DFT results

When a neutral Nd-site vacancy in NdHO [P4/nmm] (Wyckoff 4e, x = 0, y = 0, z = 0.5, neodymium-rich growth conditions) is calculated with r2SCAN meta-GGA, the formation energy before relaxation is 13.33 eV and the net magnetic moment change without the 4f contribution is 1 μ_B.
When a neutral Sn-site vacancy in Ba5Ga5Sn [P-6m2] (tin-rich environment) is calculated with r2SCAN meta-GGA, the formation energy before relaxation is 2.78 eV.
When a neutral Ru-site vacancy in CaRu4Sn6 [I-42m] (ruthenium-rich environment) is calculated with r2SCAN meta-GGA, the formation energy before relaxation is 0.87 eV and the ΔM_net is 0.0 μ_B.
We ran r2SCAN meta-GGA on a neutral Sr-site vacancy in SrNi4Zn8 [I4/mmm] (strontium-rich environment) and found that its formation energy before relaxation is 2.44 eV and its ΔM_net is 0.0 μ_B.